Simulation summary

V on Hf's site in BaHfN2 (P4/nmm) was studied in r2SCAN with HSE06 band edges, where its zero-phonon line energy E_ZPL for capture of a hole by the defect with charge 0 equals 1.38 eV, its lattice relaxation energy for hole capture by the 0 charge state equals 0.47 eV, its ⟨ħω⟩ (h⁺ capture, initial q = 0) equals 71 meV, its lower limit on the Huang–Rhys factor for hole capture by a center of charge 0 equals 6.6, its classical hole capture barrier from the configuration coordinate diagram (initial charge 0) equals 0.44 eV and its PL band maximum ħω_max for radiative capture of a VBM hole in charge state 0 equals 0.91 eV.
N substituting for O (N_O) in ordered Mg₀.₂₅Cd₀.₇₅O (P-43m, no. 215) (under the most favorable growth conditions for the defect) was studied in r2SCAN with HSE06 band edges, where its defect formation energy with E_F halfway between the VBM and CBM equals 3.35 eV.
CaHf4N6 (Cmcm) was studied in r2SCAN shifted to the HSE06 gap, where its refractive index along the a axis at 589 nm equals 3.28, its refractive index for 589 nm light polarised parallel to the b-axis equals 3.22 and its c-axis refractive index at 589 nm equals 2.85.
CuInMg₂S₄ (I-42m, no. 121) was studied in DFT-r2SCAN (remark: signs depend on the cell's orientation), where its SHG tensor component d14 equals -4.96 pm/V.